Q: What does r2SCAN give for K2Cu9S6 in Cm?
A: The magnetic moment is 0.00 μB/formula unit.

Q: What does r2SCAN+rVV10 give for La2C2F in C2/c, #15?
A: The magnetic moment is 0.00 μB/formula unit.

Q: What does HSE06 give for GaZnLiGeP2S2 in P-42_1m, #113?
A: The magnetic moment is 0.00 μB/formula unit.

Q: What does HSE06 give for LaLuTa2P4O24S2 in P1, #1?
A: The magnetic moment is 0.00 μB/formula unit.

Q: What does rVV10 give for SrFe12O19 (strontium iron oxide) in P6_3/mmc, #194?
A: The magnetic moment is 16.09 μB/formula unit.

Task: estimate the r2SCAN+D4 result for BiHgO2I in P4mm.
Answer: magnetic moment 0.00 μB/formula unit

Q: What does r2SCAN give for Bi2O3 in R-3m?
A: The magnetic moment is 0.00 μB/formula unit.

Task: estimate the r2SCAN+rVV10 result for RbAuPuS3 (rubidium gold plutonium sulfide) in Cmcm, #63.
Answer: magnetic moment 0.00 μB/formula unit